BiBa$_3$Sb (P2$_1$/c, monoclinic)
functional: r2SCAN+rVV10
11 component of the elastic stiffness tensor in Voigt notation: 56.5 GPa
12 component of the elastic stiffness tensor in Voigt notation: 17.3 GPa
13 component of the elastic stiffness tensor in Voigt notation: 15.6 GPa
22 component of the elastic stiffness tensor in Voigt notation: 44.8 GPa
23 component of the elastic stiffness tensor in Voigt notation: 17.7 GPa
33 component of the elastic stiffness tensor in Voigt notation: 31.1 GPa

Al$_2$Rh$_5$Si (Pbam, orthorhombic)
functional: DFT (r2SCAN)
44 component of the elastic stiffness tensor in Voigt notation: 123 GPa
55 component of the elastic stiffness tensor in Voigt notation: 130 GPa
66 component of the elastic stiffness tensor in Voigt notation: 98.0 GPa

Ca2Cu3Ga4Al (P-4m2)
functional: DFT (r2SCAN)
11 component of the elastic stiffness tensor in Voigt notation: 131 GPa
12 component of the elastic stiffness tensor in Voigt notation: 30.8 GPa
13 component of the elastic stiffness tensor in Voigt notation: 64.6 GPa
33 component of the elastic stiffness tensor in Voigt notation: 122 GPa
44 component of the elastic stiffness tensor in Voigt notation: 41.4 GPa
66 component of the elastic stiffness tensor in Voigt notation: 33.4 GPa

Mg$_7$Y$_3$ (C2/m, monoclinic)
functional: DFT (r2SCAN)
11 component of the elastic stiffness tensor in Voigt notation: 62.6 GPa
12 component of the elastic stiffness tensor in Voigt notation: 31.4 GPa
13 component of the elastic stiffness tensor in Voigt notation: 30.6 GPa
22 component of the elastic stiffness tensor in Voigt notation: 82.5 GPa
23 component of the elastic stiffness tensor in Voigt notation: 9.6 GPa
33 component of the elastic stiffness tensor in Voigt notation: 86.1 GPa